r²SCAN+U gives Sr3BiMn2Ti2O12 (C2/m) an elastic constant (C44) of 96.6 GPa, an elastic constant (C55) of 108 GPa, an elastic constant (C66) of 107 GPa, an elastic constant (C15) of 8.4 GPa, an elastic constant (C25) of 1.0 GPa and an elastic constant (C35) of 10.7 GPa.

DFT (r2SCAN) predicts that Fe2CoPtN (P4/mmm) has an elastic constant (C11) of 354 GPa, an elastic constant (C12) of 140 GPa, an elastic constant (C13) of 130 GPa, an elastic constant (C33) of 423 GPa, an elastic constant (C44) of 88.5 GPa and an elastic constant (C66) of 61.8 GPa.

r²SCAN+rVV10 gives C5H9NO2PbS (P21) an elastic constant (C11) of 38.4 GPa, an elastic constant (C12) of 8.5 GPa, an elastic constant (C13) of 15.1 GPa, an elastic constant (C22) of 44.6 GPa, an elastic constant (C23) of 14.3 GPa and an elastic constant (C33) of 29.5 GPa.

DFT (r2SCAN) predicts that AgPO4 (C2/c) has an elastic constant (C44) of 18.4 GPa, an elastic constant (C55) of 54.8 GPa, an elastic constant (C66) of 29.2 GPa, an elastic constant (C15) of -25.2 GPa, an elastic constant (C25) of 14.3 GPa and an elastic constant (C35) of -21.2 GPa.

DFT (r2SCAN) gives MoPt2Si3 (Pmc21) an elastic constant (C11) of 324 GPa, an elastic constant (C12) of 162 GPa, an elastic constant (C13) of 140 GPa, an elastic constant (C22) of 359 GPa, an elastic constant (C23) of 102 GPa and an elastic constant (C33) of 378 GPa.

r²SCAN+rVV10 and r²SCAN gives Ba2YAlS5 (Cmc21) an elastic constant (C44) of 19.3 GPa, an elastic constant (C55) of 39.9 GPa and an elastic constant (C66) of 32.0 GPa.

DFT (r2SCAN) predicts that La4PdGa (C2/c) has an elastic constant (C44) of 21.1 GPa, an elastic constant (C55) of 9.8 GPa, an elastic constant (C66) of 14.4 GPa, an elastic constant (C15) of 13.4 GPa, an elastic constant (C25) of 4.4 GPa and an elastic constant (C35) of 8.5 GPa.

DFT (r2SCAN) gives Hf2ZrGeO8 (I-42m) an elastic constant (C11) of 388 GPa, an elastic constant (C12) of 223 GPa, an elastic constant (C13) of 121 GPa, an elastic constant (C33) of 347 GPa, an elastic constant (C44) of 9.4 GPa and an elastic constant (C66) of 96.0 GPa.

r²SCAN+rVV10 gives Y6GaTe3Se2 (C2/m) an elastic constant (C11) of 122 GPa, an elastic constant (C12) of 34.8 GPa, an elastic constant (C13) of 50.5 GPa, an elastic constant (C22) of 121 GPa, an elastic constant (C23) of 50.4 GPa and an elastic constant (C33) of 110 GPa.

DFT (r2SCAN) predicts that Gd2Mo3O12 (C2/c) has an elastic constant (C11) of 115 GPa, an elastic constant (C12) of 33.0 GPa, an elastic constant (C13) of 78.9 GPa, an elastic constant (C22) of 122 GPa, an elastic constant (C23) of 58.2 GPa and an elastic constant (C33) of 117 GPa.

DFT (r2SCAN) predicts that YMg5Pd (Cmcm) has an elastic constant (C11) of 68.2 GPa, an elastic constant (C12) of 45.7 GPa, an elastic constant (C13) of 50.0 GPa, an elastic constant (C22) of 85.5 GPa, an elastic constant (C23) of 32.9 GPa and an elastic constant (C33) of 64.3 GPa.

DFT (r2SCAN) gives Nb2PdAu (P4/mmm) an elastic constant (C11) of 248 GPa, an elastic constant (C12) of 195 GPa, an elastic constant (C13) of 150 GPa, an elastic constant (C33) of 314 GPa, an elastic constant (C44) of 120 GPa and an elastic constant (C66) of 125 GPa.

DFT (r2SCAN) predicts that Zr4C3 (C2/m) has an elastic constant (C46) of -7.0 GPa.

DFT (r2SCAN) gives Mg2IrAg (P4/mmm) an elastic constant (C11) of 160 GPa, an elastic constant (C12) of 78.6 GPa, an elastic constant (C13) of 83.1 GPa, an elastic constant (C33) of 97.6 GPa, an elastic constant (C44) of 67.5 GPa and an elastic constant (C66) of 77.4 GPa.

DFT (r2SCAN) predicts that FeNi4Ga (C2/m) has an elastic constant (C46) of -27.0 GPa.

DFT (r2SCAN) gives Zr3Zn11 (Immm) an elastic constant (C11) of 186 GPa, an elastic constant (C12) of 106 GPa, an elastic constant (C13) of 60.0 GPa, an elastic constant (C22) of 127 GPa, an elastic constant (C23) of 97.9 GPa and an elastic constant (C33) of 180 GPa.